DFT results

compound & space group & case & method & result \\
\hline
CaLu$_2$Ag$_2$S$_5$ & No. 12 & - & a learned potential, harmonic, on a structure that the potential relaxed and DFT didn't & MLIP ratio of the top to the bottom of the first phonon gap (1 if gapless) 1; MLIP zero-point energy E$_{ZPE}$ 30.8 meV/atom; MLIP vibrational entropy S$_{vib}$ at 298 K 372 J/(mol K) \\
KAg$_2$As & No. 129 & - & a learned potential, harmonic, on a structure that the potential relaxed and DFT didn't & MLIP ratio of the top to the bottom of the first phonon gap (1 if gapless) 1.2; MLIP zero-point energy E$_{ZPE}$ 21.4 meV/atom; MLIP vibrational entropy S$_{vib}$ at 298 K 173.6 J/(mol K) \\
KAgTe & No. 194 & element: Ag & PET-OMAD, harmonic (on a structure that the potential relaxed and DFT didn't) & MLIP ratio of the top to the bottom of the first phonon gap (1 if gapless) 1; MLIP zero-point energy E$_{ZPE}$ 16.8 meV/atom; MLIP vibrational entropy S$_{vib}$ at 298 K 146.7 J/(mol K); MLIP harmonic C$_V$(298 K) 73.5 J/(mol K); Ag-projected average phonon frequency ⟨ω⟩ (ML potential) 84 1/cm; single-axis rms vibrational amplitude of silver at 298 K with a machine learning interatomic potential 0.153 Å \\
LiWH4 & I41/amd & element: H & PET-MAD, harmonic, on a structure that the potential relaxed and DFT didn't & MLIP ratio of the top to the bottom of the first phonon gap (1 if gapless) 1.51; MLIP zero-point energy E$_{ZPE}$ 167.1 meV/atom; MLIP vibrational entropy S$_{vib}$ at 298 K 61.2 J/(mol K); H-projected average phonon frequency ⟨ω⟩ (ML potential) 1235 1/cm; mean force constant ⟨F⟩ of hydrogen calculated with a machine-learning interatomic potential 95 N/m; single-axis rms vibrational amplitude of hydrogen at 0 K with a machine learning interatomic potential 0.1216 Å \\
V3PTe3 & P63/m & element: Te & a learned potential, harmonic, on a structure that the potential relaxed and DFT didn't & MLIP ratio of the top to the bottom of the first phonon gap (1 if gapless) 1.12; MLIP zero-point energy E$_{ZPE}$ 35.9 meV/atom; MLIP vibrational entropy S$_{vib}$ at 298 K 217.7 J/(mol K); Te-projected average phonon frequency ⟨ω⟩ (ML potential) 125 1/cm; single-axis rms vibrational amplitude of tellurium at 298 K with a machine learning interatomic potential 0.080 Å \\
RbInP$_2$S$_6$ & No. 149 & element: Rb & PET-OMAD, harmonic (on a structure that the potential relaxed and DFT didn't) & MLIP ratio of the top to the bottom of the first phonon gap (1 if gapless) 1.06; MLIP zero-point energy E$_{ZPE}$ 42.7 meV/atom; MLIP vibrational entropy S$_{vib}$ at 298 K 329 J/(mol K); MLIP harmonic C$_V$(298 K) 217 J/(mol K); Rb-projected average phonon frequency ⟨ω⟩ (ML potential) 59 1/cm; single-axis rms vibrational amplitude of rubidium at 298 K with a machine learning interatomic potential 0.193 Å \\
BaRuSb$_3$ & No. 107 & element: Sb & a learned potential, harmonic, on a structure that the potential relaxed and DFT didn't & MLIP ratio of the top to the bottom of the first phonon gap (1 if gapless) 1; MLIP zero-point energy E$_{ZPE}$ 22.7 meV/atom; MLIP vibrational entropy S$_{vib}$ at 298 K 204.5 J/(mol K); Sb-projected average phonon frequency ⟨ω⟩ (ML potential) 119 1/cm; single-axis rms vibrational amplitude of antimony at 298 K with a machine learning interatomic potential 0.087 Å \\
MgRh$_3$B & No. 221 & - & PET-MAD, harmonic (on a structure that the potential relaxed and DFT didn't) & MLIP ratio of the top to the bottom of the first phonon gap (1 if gapless) 1.82; MLIP zero-point energy E$_{ZPE}$ 44.5 meV/atom; MLIP vibrational entropy S$_{vib}$ at 298 K 151.0 J/(mol K); MLIP harmonic C$_V$(298 K) 108.0 J/(mol K); MLIP frequency of the octahedral tilting mode (imaginary modes shown as negative) 60 1/cm \\